Compound	Space group	Method	Remark	Result
Sc7YO8	Fm-3m	r2SCAN	-	cell volume 725.1 Å³; number of formula units Z 4
FeB2	P6/mmm	MACE-MPA-0 (machine-learned potential)	-	cell volume 21.22 Å³; number of formula units Z 1
W2Co2CuAl3	Pmmm	PBE	-	cell volume (8 atoms) 107.7 Å³
In2B3N5	Imm2	PBEsol	-	cell volume (20 atoms) 178.1 Å³
TiW2S6	P-6m2	GFN1-xTB (tight binding)	doubtful: it relaxed to a cell whose proportions differ from the given one's by over 8%	cell volume (9 atoms) 155.4 Å³
B3 HfN	-	optB88-vdW	-	cell volume 117.1 Å³; number of atoms in the cell 8
Ru2ScP2	I4/mmm	PBEsol	-	cell volume (Z = 2) 144.8 Å³
BeHg2Te3	Cc	r2SCANh	-	cell volume 724.1 Å³; number of formula units Z 4; volume per atom 30.17 Å³